First-principles data

With HSE06 + spin-orbit coupling, we obtain for the AlSb₀.₆₂₅As₀.₃₇₅/Al₀.₇₅Ga₀.₂₅As₀.₄₃₇₅Sb₀.₅₆₂₅ heterojunction, pseudomorphic on InP(001) an electron barrier from the first layer into the second of 0.107 eV, a hole barrier from the first layer into the second of -0.035 eV, a calculated first layer's gap of 1.414 eV and a calculated second layer's gap of 1.485 eV. With HSE06 + spin-orbit coupling, we obtain for the Al₀.₁₂₅In₀.₈₇₅As/Ga₀.₃₇₅Al₀.₆₂₅Sb heterojunction, pseudomorphic on GaSb(001) an electron barrier from the first layer into the second of 1.236 eV, a hole barrier from the first layer into the second of -0.383 eV, a calculated first layer's gap of 0.448 eV and a calculated second layer's gap of 1.302 eV.